Calculated properties

Calculations on cadmium germanium diphosphide (space group #8) with PET-OMAD-S (machine-learned potential) yield a cell volume V of 181.9 Å³ and a number of atoms in the cell of 8.

With r2SCAN+rVV10, we obtain for Sr2La2O5 (space group #64) a cell volume V (36 atoms) of 567.4 Å³.